We ran r2SCAN+rVV10 on langasite-type Ba₃Zn₃(TeO₆)(PO₄)₂ and found that its total magnetic moment per atom is 0.00 Bohr magnetons per atom.

We ran r2SCAN+U on Cr₂P₃TeO₁₂ [Cc, no. 9] and found that its total magnetic moment per atom is 0.06 Bohr magnetons per atom.

We ran PBEsol on Sr₂MnZnO₂Se₂ [Cm, no. 8] (keeping the Sr₂MnZnO₂S₂ lattice) and found that its total magnetic moment per atom is 0.00 Bohr magnetons per atom.

When RbMnTe₂ [I-4m2, no. 119] is calculated with SCAN, the total magnetic moment per atom is 1.00 Bohr magnetons per atom.

When Ba₆AsP₂ [C2/m, no. 12] is calculated with r2SCAN+rVV10, the total magnetic moment per atom is 0.11 Bohr magnetons per atom.

When Sr2MgRhO6 [I4/m] is calculated with r2SCAN, the total magnetic moment per atom is 0.00 Bohr magnetons per atom.

When NiC₂N₂S₂ [P-1, no. 2] is calculated with MN15, the total magnetic moment per atom is 0.00 Bohr magnetons per atom.

We ran r2SCAN on Sc₃Mn₂IrSn₃ [Amm2, no. 38] and found that its total magnetic moment per atom is 0.84 Bohr magnetons per atom.

We ran HSEsol on Be₃AlAsTe₃ [Pmn2₁, no. 31] and found that its total magnetic moment per atom is 0.00 Bohr magnetons per atom.

We ran PBEsol on MnFeNi₁₀ [C2/m, no. 12] and found that its total magnetic moment per atom is 0.99 Bohr magnetons per atom.

We ran PBEsol on a EuIrSn₂(001) slab [Cmcm, no. 63] (slab thickness = 11.2 Å) and found that its total magnetic moment per atom is 1.72 Bohr magnetons per atom.

We ran r2SCAN on BaCuP2O7 [P-1] and found that its total magnetic moment per atom is 0.00 Bohr magnetons per atom.